Computed values

We ran DFT-r2SCAN on the neutral Bi vacancy (Vac_Bi) in triclinic VZn₂BiO₆ (P1̄) (Bi-rich) and found that its E_f is 6.25 eV.
When trigonal Ga₂Pt₂PdLa (P3̄m1) is calculated with DFT-r2SCAN, the imaginary dielectric function ε2 (interband only) at 3 eV is 8.8 and the imaginary dielectric function ε2 (interband only) at 5 eV is 8.2.
We ran r2SCAN+rVV10 on tetragonal CeLaO₂I₂ (P4mm) and found that its hull distance is 1 meV atom⁻¹, its cohesive energy of the solid is 5.91 eV per atom, its ρ is 6.02 g/cc and its energy of formation including the spin-orbit interaction is -3.038 eV per atom.
When orthorhombic CoZr₂P (Amm2) is calculated with DFT-r2SCAN, the plasma frequency is 1.90 eV, the rms Fermi velocity ⟨v_F²⟩^(1/2) is 1.91 ×10⁵ m/s, the ρλ is 29.1 ×10⁻¹⁶ Ω m², the min. plasma freq. is 1.68 eV, the largest principal plasma frequency is 2.16 eV and the resistivity–mean free path product along the best axis is 24.0 ×10⁻¹⁶ Ω m².
When trigonal Mo₂VInO₈ (P3̄m1) is calculated with r2SCAN+U, the per-atom electron population of the occupied Mo(4d) states is 3.4, the normalized first moment of the occupied Mo 4d projected density of states about the VBM is -5.47 eV, the per-atom electron population of the occupied O(2p) states is 4.8 and the normalized first moment of the occupied O 2p projected density of states about the VBM is -3.91 eV.
When Ag2GeTe2Se (Cmc21) is calculated with r2SCAN+rVV10, the theoretical band gap is 0.18 eV.
We ran DFT-r2SCAN on trigonal W₂V₃Ti (P3̄m1) and found that its average Bader volume per Ti atom is 11.0 Å³, its average Bader volume per V atom is 12.4 Å³ and its average Bader volume per W atom is 20.7 Å³.
We ran DFT-r2SCAN on Rb6Te2O9 (C2/c) and found that its bulk modulus B0 is 30 GPa.
When triclinic C₁₃H₁₄O₃ (P1̄) is calculated with r2SCAN+rVV10 shifted to the HSE06 gap, the direct absorption edge (α = 1 μm⁻¹) is 4.17 eV, the theoretical excess of the optical onset over the energy gap is 0.04 eV, the direct absorption edge (α = 10 μm⁻¹) is 4.38 eV, the direct optical absorption coefficient α at λ = 589 nm is 0.00 per μm and the η_max of an ideal 0.5 μm thick solar cell (direct transitions only) is 0.0 %.
We ran DFT-r2SCAN on a random alloy of Cr0.75V2.25Ge (Pm-3n) and found that its mean abs. μ_spin in V spheres is 0.24 μB and its mean abs. μ_spin in Cr spheres is 1.02 μB.
We ran Boltzmann equation in PET-MAD, on a structure that the potential relaxed and DFT didn't on orthorhombic silver metasilicate (Ag₂SiO₃) (Pca2₁) (temperature: 300) and found that its average phonon linewidth-to-frequency ratio at 300 K from the Boltzmann transport equation with a machine-learned interatomic potential is 11.80 %.
We ran DFT-PBEsol on cubic InCu₄La (F4̄3m) and found that its lowest zone-center optical phonon frequency (negative if imaginary) is 103.9 cm^-1.
When tetragonal La₂GeMoO₈ (I4̄) is calculated with DFT (LDA), the theoretical smallest direct gap is 2.565 eV.
We ran DFT-r2SCAN on triclinic Al₃Ga₇ (P1̄) and found that its cell volume per atom is 17.7 Å³ per atom.
When tetragonal Zn₄Pt₅W(101) (P4/mmm) (5.5 Å film) is calculated with DFT-r2SCAN, the mean density of states in a window of roughly ±0.2 eV centred on EF is 0.398 states/eV per atom.
When orthorhombic Au₃K₃Rb₄O₂ (Immm) is calculated with DFT-r2SCAN, the F_vib(50 K) is 15 meV atom⁻¹, the F_vib(100 K) is 3 meV atom⁻¹, the F_vib(200 K) is -34 meV atom⁻¹, the F_vib(298 K) is -83 meV atom⁻¹, the F_vib(600 K) is -277 meV atom⁻¹ and the F_vib(1000 K) is -594 meV atom⁻¹.
When hexagonal Rb₃TeS₂ (P6̄2m) is calculated with r2SCAN+rVV10, the hull distance is 42 meV atom⁻¹, the cohesive energy of the solid is 2.90 eV per atom, the ρ is 3.23 g/cc and the energy of formation including the spin-orbit interaction is -1.043 eV per atom.
We ran DFT-r2SCAN on rhombohedral AlFe₈Hf₃ (R3m) and found that its avg. Bader charge (Hf) is 1.35 e, its avg. Bader charge (Fe) is -0.60 e and its avg. Bader charge (Al) is 0.72 e.
When TaMnFe2C (P4/mmm) is calculated with DFT-r2SCAN, the product of resistivity and electron mean free path along the least favourable axis is 48.0 ×10⁻¹⁶ Ω m².
When tetragonal AgCo₂ (I4/mcm) is calculated with DFT-HSE06 (remark: doubtful: it includes the strain energy of another functional's geometry), the formation energy is 0.65 eV per atom.
When half-Heusler PdTmSb is calculated with DFT-r2SCAN, the formation energy is -1.03 eV per atom.
When monoclinic Zn₂CdTe₃(010) (Cc) (terminated by CdZnTe over Te) is calculated with r2SCAN+rVV10, the surface energy is 0.41 J m-2.
We ran r2SCAN with HSE06 band edges on a Ce substitutional on La (CeLa) in m-lanthanum niobate and found that its emission linewidth at 300 K for hole capture by the 0 charge state is 0.56 eV.
We ran DFT-r2SCAN on tetragonal Al₂Ga₂Pr(110) (I4/mmm) and found that its surface energy is 0.82 J m-2.
When tetragonal MnNb₂Si₂ (P4/mbm) is calculated with DFT-r2SCAN, the principal EFG component Vzz at the Nb site is -1.96 ×10²¹ V/m², the η of the EFG at Nb is 0.62, the Nb NQCC (absolute value) is 15.2 MHz, the highest-frequency Nb NQR line is 2.45 MHz, the principal EFG component Vzz at the Mn site is -0.36 ×10²¹ V/m² and the η of the EFG at Mn is 0.00.
When orthorhombic Al₂PtLa (Cmcm) is calculated with DFT-r2SCAN, the mean density of states in a window of roughly ±0.2 eV centred on EF is 0.760 states/eV per atom.
We ran r2SCAN+U on NiGa2CrO6 (C2/c) and found that its F_vib(50 K) is 72 meV atom⁻¹, its F_vib(100 K) is 71 meV atom⁻¹, its F_vib(200 K) is 64 meV atom⁻¹, its F_vib(298 K) is 50 meV atom⁻¹, its F_vib(600 K) is -27 meV atom⁻¹ and its F_vib(1000 K) is -184 meV atom⁻¹.
When Tl2PbCeSe4 (P2/m) is calculated with r2SCAN+rVV10, the cell volume per atom is 30.1 Å³ per atom.
When Ni5PdGa2 (Pbam) is calculated with DFT-r2SCAN, the average Bader volume per Ni atom is 11.3 Å³, the average Bader volume per Pd atom is 15.2 Å³ and the average Bader volume per Ga atom is 11.1 Å³.
We ran WC on a Cd substitutional on Zn (CdZn) in trigonal Zn₂LaBaSi₂ (P3̄m1) (1 in 8) and found that its mean density of states in a window of roughly ±0.4 eV centred on EF is 0.514 states/eV per atom.
When rutile manganese dioxide is calculated with DFT-r2SCAN (remark: doubtful: it includes the strain energy of another functional's geometry), the formation energy is -2.02 eV per atom. Measurements on it find a formation enthalpy of -520 kJ/mol (β, 298.15 K).
We ran r2SCAN+rVV10 on rhombohedral TlScPo₂ (R3̄m) and found that its principal EFG component Vzz at the Sc site is -0.49 ×10²¹ V/m², its η of the EFG at Sc is 0.00, its Sc NQCC (absolute value) is 2.63 MHz, its highest-frequency Sc NQR line is 0.563 MHz, its principal EFG component Vzz at the Tl site is -4.43 ×10²¹ V/m² and its η of the EFG at Tl is 0.00.